Simulation summary

MoFe4Ni in F-43m was studied in r2SCAN, where its CIE 1976 lightness equals 81, its CIELAB a* (+ red, − green) equals 2, its CIELAB b* equals -2 and its colour coordinate C* (CIELAB) equals 3. tetragonal MgAu₇Al₂ in No. 139 was studied in r2SCAN, where its CIE 1976 lightness equals 92, its CIELAB a* (+ red, − green) equals -1, its CIELAB b* equals 5 and its colour coordinate C* (CIELAB) equals 5. tetragonal TiBi in No. 129 was studied in r2SCAN+rVV10, where its CIE 1976 lightness equals 74, its CIELAB a* (+ red, − green) equals 3, its CIELAB b* equals 2 and its colour coordinate C* (CIELAB) equals 4. Within r2SCAN, tetragonal BaPd₄In₆ in No. 121 is found to have a CIE 1976 lightness of 82, a CIELAB a* (+ red, − green) of 0.00, a CIELAB b* of 2 and a colour coordinate C* (CIELAB) of 2.